Computed values

Formula & Symmetry & Theory & Remark & Result \\
\hline
ScCoGa$_{2}$ & Cmcm, No. 63 & r2SCAN & - & second-order elastic constant C$_{44}$ 73.6 GPa; second-order elastic constant C$_{55}$ 99.4 GPa; second-order elastic constant C$_{66}$ 23.4 GPa \\
beta-K$_{2}$CO$_{3}$ & C2/c, No. 15 & r2SCAN & elastically unstable & second-order elastic constant C$_{46}$ -7.1 GPa \\
CaAuZnAl2 & I4mm & r2SCAN & - & second-order elastic constant C$_{11}$ 124 GPa; second-order elastic constant C$_{12}$ 36.1 GPa; second-order elastic constant C$_{13}$ 64.9 GPa; second-order elastic constant C$_{33}$ 125 GPa; second-order elastic constant C$_{44}$ 39.3 GPa; second-order elastic constant C$_{66}$ 37.1 GPa \\
PrRh3B & Pm-3m & r2SCAN & - & second-order elastic constant C$_{11}$ 320 GPa; second-order elastic constant C$_{12}$ 113 GPa; second-order elastic constant C$_{44}$ 68.9 GPa \\
C$_{4}$H$_{14}$MnN$_{8}$O$_{6}$ & P-1, No. 2 & r²SCAN+rVV10 & - & second-order elastic constant C$_{11}$ 36.8 GPa; second-order elastic constant C$_{12}$ 20.9 GPa; second-order elastic constant C$_{13}$ 26.7 GPa; second-order elastic constant C$_{22}$ 22.5 GPa; second-order elastic constant C$_{23}$ 21.2 GPa; second-order elastic constant C$_{33}$ 96.1 GPa \\
Ca$_{2}$P$_{2}$Se$_{6}$ & P2$_{1}$/c, No. 14 & r2SCAN & - & second-order elastic constant C$_{11}$ 55.1 GPa; second-order elastic constant C$_{12}$ 22.4 GPa; second-order elastic constant C$_{13}$ 22.8 GPa; second-order elastic constant C$_{22}$ 54.9 GPa; second-order elastic constant C$_{23}$ 27.2 GPa; second-order elastic constant C$_{33}$ 49.4 GPa \\
Zr$_{3}$TiSi$_{4}$ & Pm, No. 6 & r2SCAN & - & second-order elastic constant C$_{11}$ 309 GPa; second-order elastic constant C$_{12}$ 76.5 GPa; second-order elastic constant C$_{13}$ 81.0 GPa; second-order elastic constant C$_{22}$ 261 GPa; second-order elastic constant C$_{23}$ 110 GPa; second-order elastic constant C$_{33}$ 237 GPa \\
CaMg14FeO16 & Pmmm & r²SCAN+U & - & second-order elastic constant C$_{11}$ 291 GPa; second-order elastic constant C$_{12}$ 94.4 GPa; second-order elastic constant C$_{13}$ 88.6 GPa; second-order elastic constant C$_{22}$ 307 GPa; second-order elastic constant C$_{23}$ 96.8 GPa; second-order elastic constant C$_{33}$ 296 GPa \\
Zr4InN & P2/m & r2SCAN & - & second-order elastic constant C$_{11}$ 208 GPa; second-order elastic constant C$_{12}$ 74.3 GPa; second-order elastic constant C$_{13}$ 72.1 GPa; second-order elastic constant C$_{22}$ 215 GPa; second-order elastic constant C$_{23}$ 77.9 GPa; second-order elastic constant C$_{33}$ 222 GPa \\
Ga$_{2}$Si$_{2}$O$_{7}$ & C2/m, No. 12 & r2SCAN & elastically unstable & second-order elastic constant C$_{46}$ -54.8 GPa \\
Y$_{4}$Ga$_{2}$O & P2$_{1}$/m, No. 11 & r2SCAN & - & second-order elastic constant C$_{46}$ -6.4 GPa \\
ScNiRhPt & Pmmm, No. 47 & r2SCAN & - & second-order elastic constant C$_{11}$ 267 GPa; second-order elastic constant C$_{12}$ 155 GPa; second-order elastic constant C$_{13}$ 155 GPa; second-order elastic constant C$_{22}$ 263 GPa; second-order elastic constant C$_{23}$ 138 GPa; second-order elastic constant C$_{33}$ 278 GPa \\
AlCr$_{2}$Se$_{4}$ & Fd-3m, No. 227 & r2SCAN & - & second-order elastic constant C$_{11}$ 96.2 GPa; second-order elastic constant C$_{12}$ 64.6 GPa; second-order elastic constant C$_{44}$ 40.7 GPa \\
Ti$_{2}$Se & Pnma, No. 62 & r2SCAN & - & second-order elastic constant C$_{44}$ 89.0 GPa; second-order elastic constant C$_{55}$ 76.4 GPa; second-order elastic constant C$_{66}$ 93.1 GPa \\
CeRuAsO & P4/nmm & r2SCAN & - & second-order elastic constant C$_{11}$ 209 GPa; second-order elastic constant C$_{12}$ 86.4 GPa; second-order elastic constant C$_{13}$ 63.4 GPa; second-order elastic constant C$_{33}$ 93.0 GPa; second-order elastic constant C$_{44}$ 49.9 GPa; second-order elastic constant C$_{66}$ 101 GPa \\
ScNiZnAl & F-43m, No. 216 & r2SCAN & - & second-order elastic constant C$_{11}$ 163 GPa; second-order elastic constant C$_{12}$ 98.6 GPa; second-order elastic constant C$_{44}$ 74.8 GPa \\
KIO$_{3}$ & R3c, No. 161 & r2SCAN & - & second-order elastic constant C$_{11}$ 48.2 GPa; second-order elastic constant C$_{12}$ 27.8 GPa; second-order elastic constant C$_{13}$ 20.0 GPa; second-order elastic constant C$_{33}$ 25.5 GPa; second-order elastic constant C$_{44}$ 17.4 GPa; second-order elastic constant C$_{14}$ 3.1 GPa \\
Mg2RhBi & P4/mmm & r2SCAN & - & second-order elastic constant C$_{11}$ 145 GPa; second-order elastic constant C$_{12}$ 42.5 GPa; second-order elastic constant C$_{13}$ 50.7 GPa; second-order elastic constant C$_{33}$ 53.7 GPa; second-order elastic constant C$_{44}$ 7.9 GPa; second-order elastic constant C$_{66}$ 29.5 GPa \\
C$_{18}$H$_{12}$F$_{4}$I$_{2}$N$_{2}$ & P-1, No. 2 & r²SCAN+rVV10 & - & second-order elastic constant C$_{45}$ -9.0 GPa; second-order elastic constant C$_{46}$ -12.0 GPa; second-order elastic constant C$_{56}$ 11.4 GPa \\
Ga5Al4 & I4/mmm & r2SCAN & elastically unstable & second-order elastic constant C$_{11}$ 61.3 GPa; second-order elastic constant C$_{12}$ 79.3 GPa; second-order elastic constant C$_{13}$ 66.7 GPa; second-order elastic constant C$_{33}$ 80.0 GPa; second-order elastic constant C$_{44}$ 16.4 GPa; second-order elastic constant C$_{66}$ 6.6 GPa \\
NiIr$_{3}$ & R-3m, No. 166 & r2SCAN & - & second-order elastic constant C$_{11}$ 636 GPa; second-order elastic constant C$_{12}$ 209 GPa; second-order elastic constant C$_{13}$ 165 GPa; second-order elastic constant C$_{33}$ 598 GPa; second-order elastic constant C$_{44}$ 171 GPa; second-order elastic constant C$_{14}$ 41.5 GPa \\
Ca$_{2}$Zn$_{3}$Al & Cm, No. 8 & r2SCAN & - & second-order elastic constant C$_{44}$ 35.3 GPa; second-order elastic constant C$_{55}$ 31.7 GPa; second-order elastic constant C$_{66}$ 35.7 GPa; second-order elastic constant C$_{15}$ -3.7 GPa; second-order elastic constant C$_{25}$ 12.9 GPa; second-order elastic constant C$_{35}$ -5.5 GPa \\
KC$_{3}$O$_{4}$N$_{5}$ & P2$_{1}$/c, No. 14 & r2SCAN & - & second-order elastic constant C$_{46}$ -0.2 GPa \\
SnV$_{3}$O$_{9}$ & Cc, No. 9 & r²SCAN+U and HSE06 & - & second-order elastic constant C$_{46}$ 1.2 GPa \\